Calculated properties

Q: What does r²SCAN+U give for K2PaPuO6 in #123?
A: The electrons per atom (filled shells, K 3p) is 6.0, the band centre from the valence band top (filled shells, K 3p) is -12.06 eV, the electrons per atom (filled shells, Pa 6d) is 1.6, the band centre from the valence band top (filled shells, Pa 6d) is -3.01 eV, the electrons per atom (filled shells, Pa 5f) is 1.5 and the band centre from the valence band top (filled shells, Pa 5f) is -1.84 eV.

Task: estimate the r2SCAN result for SrRh4Ga6 in #187.
Answer: electrons per atom (filled shells, Rh 4d) 8.5, band centre from the Fermi level (filled shells, Rh 4d) -2.44 eV, electrons per atom (filled shells, Ga 4s) 1.1, band centre from the Fermi level (filled shells, Ga 4s) -6.51 eV, electrons per atom (filled shells, Ga 4p) 2.0 and band centre from the Fermi level (filled shells, Ga 4p) -3.51 eV

Q: What does r2SCAN give for RaSrMgWO6 in #216?
A: The electrons per atom (filled shells, W 5d) is 3.1, the band centre from the valence band top (filled shells, W 5d) is -3.98 eV, the electrons per atom (filled shells, O 2p) is 5.1 and the band centre from the valence band top (filled shells, O 2p) is -1.99 eV.

Q: What does r²SCAN+rVV10 give for YAgSn2Se4 in #10?
A: The electrons per atom (filled shells, Se 4p) is 4.7 and the band centre from the valence band top (filled shells, Se 4p) is -3.55 eV.

Q: What does r2SCAN give for Ba2GeO4 in #33?
A: The electrons per atom (filled shells, O 2p) is 5.2 and the band centre from the valence band top (filled shells, O 2p) is -1.32 eV.

Q: What does r2SCAN give for La3Ni3In8 in #12?
A: The electrons per atom (filled shells, La 5d) is 2.3, the band centre from the Fermi level (filled shells, La 5d) is -2.36 eV, the electrons per atom (filled shells, La 4f) is 0.2, the band centre from the Fermi level (filled shells, La 4f) is -1.40 eV, the electrons per atom (filled shells, Ni 3d) is 8.9 and the band centre from the Fermi level (filled shells, Ni 3d) is -1.56 eV.

Q: What does r2SCAN give for Sr6N3Br2Cl in #164?
A: The electrons per atom (filled shells, N 2p) is 4.9, the band centre from the valence band top (filled shells, N 2p) is -0.31 eV, the electrons per atom (filled shells, Br 4p) is 5.7, the band centre from the valence band top (filled shells, Br 4p) is -4.16 eV, the electrons per atom (filled shells, Cl 3p) is 5.8 and the band centre from the valence band top (filled shells, Cl 3p) is -4.88 eV.

Q: What does r2SCAN give for Co2NiZnN in #123?
A: The electrons per atom (filled shells, Co 3d) is 7.8, the band centre from the Fermi level (filled shells, Co 3d) is -2.51 eV, the electrons per atom (filled shells, Ni 3d) is 8.8, the band centre from the Fermi level (filled shells, Ni 3d) is -2.41 eV, the electrons per atom (filled shells, Zn 3d) is 10 and the band centre from the Fermi level (filled shells, Zn 3d) is -7.55 eV.

Q: What does r2SCAN give for BaRh3Si2 in #191?
A: The electrons per atom (filled shells, Ba 5p) is 5.9, the band centre from the Fermi level (filled shells, Ba 5p) is -13.11 eV, the electrons per atom (filled shells, Rh 4d) is 8.5, the band centre from the Fermi level (filled shells, Rh 4d) is -2.71 eV, the electrons per atom (filled shells, Si 3p) is 2.8 and the band centre from the Fermi level (filled shells, Si 3p) is -3.89 eV.

Q: What does r2SCAN give for BaMgPdSn2 in #129?
A: The electrons per atom (filled shells, Sn 5p) is 3.4 and the band centre from the Fermi level (filled shells, Sn 5p) is -2.08 eV.

Task: estimate the r2SCAN result for CaAu4Al8Si in I4/mmm.
Answer: electrons per atom (filled shells, Au 5d) 9.5, band centre from the Fermi level (filled shells, Au 5d) -6.25 eV, electrons per atom (filled shells, Al 3p) 2.3, band centre from the Fermi level (filled shells, Al 3p) -3.89 eV, electrons per atom (filled shells, Si 3p) 3.4 and band centre from the Fermi level (filled shells, Si 3p) -3.33 eV

Q: What does r2SCAN give for KGa in Pnma?
A: The electrons per atom (filled shells, K 3p) is 6.0, the band centre from the Fermi level (filled shells, K 3p) is -15.54 eV, the electrons per atom (filled shells, Ga 4s) is 1.2, the band centre from the Fermi level (filled shells, Ga 4s) is -6.26 eV, the electrons per atom (filled shells, Ga 4p) is 2.5 and the band centre from the Fermi level (filled shells, Ga 4p) is -1.86 eV.

Task: estimate the r2SCAN result for Y3MgAgAu2Al2 in Amm2.
Answer: electrons per atom (filled shells, Al 3p) 2.6 and band centre from the Fermi level (filled shells, Al 3p) -2.51 eV

Q: What does r²SCAN+rVV10 give for Ba2RuZnN in #123?
A: The electrons per atom (filled shells, N 2p) is 4.2 and the band centre from the Fermi level (filled shells, N 2p) is -3.94 eV.

Task: estimate the r2SCAN result for Mg2RuIrSn4 in #38.
Answer: electrons per atom (filled shells, Sn 5p) 2.9 and band centre from the Fermi level (filled shells, Sn 5p) -3.57 eV

Q: What does r2SCAN give for Ni7GeSi2 in #139?
A: The electrons per atom (filled shells, Ni 3d) is 8.9, the band centre from the Fermi level (filled shells, Ni 3d) is -2.27 eV, the electrons per atom (filled shells, Ge 4s) is 1.5, the band centre from the Fermi level (filled shells, Ge 4s) is -10.02 eV, the electrons per atom (filled shells, Ge 4p) is 3.2 and the band centre from the Fermi level (filled shells, Ge 4p) is -4.79 eV.